{"compound": "intermetallic Co₂Zn₃", "space_group": "P4₁32, No. 213", "system": "double counting: fixed, bands: pbesol, kelvin: 600", "method": "PBEsol+DMFT at 600 K with a fixed double counting", "magnetic-ion PDOS normalized to the total DOS at the poorer DMFT gap edge (0 when the gap is absent or determined by a wide band) [%]": 0.00, "electronic heat capacity coefficient by DMFT [mJ/(mol K²)]": 31.0}
{"compound": "intermetallic IrCu₅Al₆", "space_group": "Immm, No. 71", "method": "DFT (r2SCAN)", "distance to the convex hull [meV atom⁻¹]": 40, "E_coh [eV atom⁻¹]": 4.38, "density of states at the Fermi level [per eV per atom]": 0.18, "band-structure Sommerfeld coefficient γ_band [mJ/(mol K²)]": 5.2, "density ρ [g/cm³]": 7.15, "formation energy per atom including spin-orbit coupling [eV atom⁻¹]": -0.360}
{"compound": "intermetallic Ba₄IrGa₃", "space_group": "Pmm2, No. 25", "method": "DFT (r2SCAN)", "distance to the convex hull [meV atom⁻¹]": 48, "E_coh [eV atom⁻¹]": 3.40, "density of states at the Fermi level [per eV per atom]": 0.79, "band-structure Sommerfeld coefficient γ_band [mJ/(mol K²)]": 14.96, "density ρ [g/cm³]": 5.90, "formation energy per atom including spin-orbit coupling [eV atom⁻¹]": -0.422}
{"compound": "Y₂Pt₃AlGe₄ (yttrium platinum aluminum germanide)", "space_group": "P-4m2, No. 115", "method": "DFT (r2SCAN)", "distance to the convex hull [meV atom⁻¹]": 79, "E_coh [eV atom⁻¹]": 5.33, "density of states at the Fermi level [per eV per atom]": 0.20, "band-structure Sommerfeld coefficient γ_band [mJ/(mol K²)]": 4.8, "density ρ [g/cm³]": 9.81, "formation energy per atom including spin-orbit coupling [eV atom⁻¹]": -0.881}
{"compound": "intermetallic HfAuZn₂", "space_group": "P4/mmm, No. 123", "method": "DFT (r2SCAN)", "distance to the convex hull [meV atom⁻¹]": 109, "E_coh [eV atom⁻¹]": 3.44, "density of states at the Fermi level [per eV per atom]": 0.59, "band-structure Sommerfeld coefficient γ_band [mJ/(mol K²)]": 5.60, "density ρ [g/cm³]": 12.42, "formation energy per atom including spin-orbit coupling [eV atom⁻¹]": -0.278}
{"compound": "BaAg₂O₂ (barium silver oxide)", "space_group": "I4₁/amd, No. 141", "method": "r²SCAN, harmonic", "r2SCAN first phonon gap ω_top/ω_bottom (no gap = 1)": 1.57, "zero-point energy E_ZP from r2SCAN phonons [meV atom⁻¹]": 36.2, "r2SCAN vibrational entropy at 298 K [J/(mol K)]": 184.0}
{"compound": "YPd₆As₄ (yttrium palladium arsenide)", "space_group": "P-6m2, No. 187", "method": "DFT (r2SCAN)", "distance to the convex hull [meV atom⁻¹]": 42, "E_coh [eV atom⁻¹]": 4.25, "density of states at the Fermi level [per eV per atom]": 0.40, "band-structure Sommerfeld coefficient γ_band [mJ/(mol K²)]": 10.3, "density ρ [g/cm³]": 9.16}
{"compound": "intermetallic ScZrRh₂", "space_group": "Fm-3m, No. 225", "method": "PBEsol+DMFT", "γ_el [mJ/(mol K²)]": 8.224}
{"compound": "intermetallic MgZrMo", "space_group": "P4/nmm, No. 129", "method": "DFT (r2SCAN)", "distance to the convex hull [meV atom⁻¹]": 82, "E_coh [eV atom⁻¹]": 4.33, "density of states at the Fermi level [per eV per atom]": 0.77, "band-structure Sommerfeld coefficient γ_band [mJ/(mol K²)]": 5.43, "density ρ [g/cm³]": 5.77}
{"compound": "CuClI", "space_group": "P-1", "system": "+1.5% uniaxial strain along [100], other dimensions held", "method": "PBEsol+DMFT", "γ_el [mJ/(mol K²)]": 2.619}
{"compound": "Ba₂AuTeSe₅", "space_group": "Cmc2₁, No. 36", "method": "r²SCAN+rVV10", "distance to the convex hull [meV atom⁻¹]": 73, "E_coh [eV atom⁻¹]": 3.75, "density of states at the Fermi level [per eV per atom]": 0.20, "band-structure Sommerfeld coefficient γ_band [mJ/(mol K²)]": 4.32, "density ρ [g/cm³]": 6.38, "formation energy per atom including spin-orbit coupling [eV atom⁻¹]": -1.052}
{"compound": "intermetallic Ni₄PdPt", "space_group": "F-43m, No. 216", "method": "DFT (r2SCAN)", "distance to the convex hull [meV atom⁻¹]": 101, "E_coh [eV atom⁻¹]": 4.70, "density of states at the Fermi level [per eV per atom]": 1.51, "band-structure Sommerfeld coefficient γ_band [mJ/(mol K²)]": 21.36, "density ρ [g/cm³]": 12.28, "formation energy per atom including spin-orbit coupling [eV atom⁻¹]": 0.036}